Formula; Space group; Theory; Result
PtNiGeSi; Pmn2_1, no. 31; SevenNet-l3i5 (machine-learned potential); "cell volume (8 atoms) 116.0 Å³; volume per atom 14.50 Å³"
Ti3Mo3IrCu; R3, no. 146; N12; cell volume V (hexagonal axes, 24 atoms) 356.8 Å³
Ga2AlAs3; Imm2; PET-OMAD-S (machine-learned potential); "cell volume V 273.6 Å³; number of formula units Z 2"
W2Mo2S7Se; P3m1; rVV10; "volume of the unit cell 226.8 Å³; number of formula units Z 1"
SrZn2Sb2; P-3m1, no. 164; r2SCAN+rVV10; "unit cell volume 133.9 Å³; number of formula units Z 1"
GeSi2N4; P2_1/m, no. 11; GFN1-xTB (tight binding); volume of the unit cell (14 atoms) 165.7 Å³
Y4SiO8; C2/m; r²SCAN; "cell volume 355.3 Å³; number of formula units Z 2"
Nb4CN2; I4/mmm, no. 139; LDA; "volume of the conventional unit cell 164.8 Å³; number of atoms in the cell 14"
Ti2Al2C3O; P-3m1; r²SCAN; "cell volume V 86.24 Å³; number of formula units Z 1"
Ba3La; P4/mmm, no. 123; PET-MAD-S 1.6 (machine-learned potential); "volume of the conventional unit cell (4 atoms) 215.5 Å³; volume per atom 53.88 Å³"
CdPbO3; R-3, no. 148; optB88-vdW; "cell volume V (hexagonal axes) 435.1 Å³; number of atoms in the cell 30"
FrTi2Br7; P2_1/m, no. 11; r2SCAN+U+rVV10; unit cell volume (Z = 2) 628.0 Å³
Ca3GeN3; R-3; HSE06; "unit cell volume (hexagonal axes) 678.2 Å³; number of atoms in the cell 42"
Ga4AlN5; I-4; PBEsol; "cell volume V 223.6 Å³; number of atoms in the cell 20"
MgNi2H3; Cmce, no. 64; PBEsol; "cell volume 180.8 Å³; number of atoms in the cell 24"
Hf; Im-3m; MS0; "cell volume (2 atoms) 42.41 Å³; volume per atom 21.20 Å³"